According to r²SCAN+rVV10, NbS<sub>2</sub>F<sub>2</sub> (No. 2) has a unit-cell volume (10 atoms) of 165.6 Å³ and a volume per atom of 16.56 Å³.
At the rev-vdW-DF2 level, the Hf-Pt compound Hf<sub>3</sub>Pt<sub>2</sub> (No. 164) shows a unit-cell volume (Z = 1) of 104.0 Å³ and a volume per atom of 20.80 Å³.
At the DFT-r2SCAN level, Pr3Mg2Pd6 (Im-3m) shows a unit-cell volume of 925.3 Å³ and a number of formula units Z of 4.
At the PET-OMAD-S+D3(BJ) (machine-learned potential) level, SbTaCl<sub>8</sub> (No. 3) shows a unit-cell volume of 266.7 Å³ and a number of atoms in the cell of 10.
According to DFT-r2SCAN, Pd<sub>2</sub>AsTe (No. 14) has a unit-cell volume (16 atoms) of 315.4 Å³.
At the GFN1-xTB (tight binding) level, ordered Ge<sub>0.75</sub>Si<sub>0.25</sub> (No. 156) shows a unit-cell volume (4 atoms) of 94.90 Å³ and a volume per atom of 23.72 Å³.
At the DFT-PBEsol level, hafnium niobium nitride (Hf<sub>2</sub>Nb<sub>3</sub>N<sub>4</sub>) (No. 164) shows a unit-cell volume of 106.9 Å³ and a number of formula units Z of 1.
According to DFT-HSE06, antiperovskite Ca<sub>3</sub>PN (No. 62) has a unit-cell volume of 417.0 Å³ and a number of formula units Z of 4.
According to optB86b-vdW, UCo2 (Fd-3m) has a unit-cell volume (Z = 8) of 323.5 Å³.
At the SevenNet-l3i5 (machine-learned potential) level, CoSn (Pm-3m) shows a unit-cell volume of 31.41 Å³ and a number of formula units Z of 1.
According to MACE-MPA-0 (machine-learned potential), manganese aluminum silicide (Mn<sub>2</sub>Al<sub>2</sub>Si) (No. 164) has a unit-cell volume (Z = 1) of 72.04 Å³.
According to r²SCAN+rVV10, Zn<sub>2</sub>PAt (No. 122) has a unit-cell volume (Z = 4) of 420.5 Å³.
At the rev-vdW-DF2 level, LiBiOI2 (P4/nmm) shows a unit-cell volume (Z = 2) of 263.2 Å³.
According to RPBE, KAg<sub>2</sub>PS<sub>4</sub> (No. 121) has a unit-cell volume (Z = 2) of 400.6 Å³.
According to PET-OMat-S (machine-learned potential), Ag<sub>2</sub>Ga<sub>2</sub>Se<sub>3</sub>Te (No. 5) has a unit-cell volume of 435.5 Å³ and a number of formula units Z of 2.
According to MACE-MPA-0 (machine-learned potential), the W-Pd-Zn compound WPd<sub>6</sub>Zn (No. 123) has a unit-cell volume of 121.0 Å³ and a number of formula units Z of 1.
According to PET-OMat-S (machine-learned potential), CuGePAs (No. 160) has a unit-cell volume (hexagonal axes) of 246.0 Å³, a number of atoms in the cell of 12 and a volume per atom of 20.50 Å³.
At the DFT-r2SCAN level, the Fe-Co-Pt compound Fe<sub>11</sub>Co<sub>3</sub>Pt<sub>2</sub> (No. 221) shows a unit-cell volume of 197.1 Å³ and a number of atoms in the cell of 16.
According to r²SCAN+rVV10, KLi<sub>2</sub>BAs<sub>2</sub> (No. 139) has a unit-cell volume of 264.5 Å³ and a number of atoms in the cell of 12.
At the r²SCAN+U level, calcium chromium titanium oxide (Ca<sub>3</sub>Cr<sub>2</sub>Ti<sub>3</sub>O<sub>12</sub>) (No. 230) shows a unit-cell volume (Z = 8) of 1934 Å³ and a volume per atom of 12.09 Å³.
According to DFT-PBEsol, rutile MgF2 (P42/mnm) has a unit-cell volume (6 atoms) of 65.99 Å³ and a volume per atom of 11.00 Å³.
At the DFT-r2SCAN level, niobium phosphide (NbP) (No. 109) shows a unit-cell volume of 127.7 Å³ and a number of formula units Z of 4.
According to r²SCAN+rVV10, chromium tin telluride (CrSnTe<sub>2</sub>) (No. 166) has a unit-cell volume (hexagonal axes, 12 atoms) of 324.6 Å³.
According to DFT-HSE06, the Pd-Cd compound Pd<sub>3</sub>Cd (No. 221) has a unit-cell volume (4 atoms) of 63.87 Å³.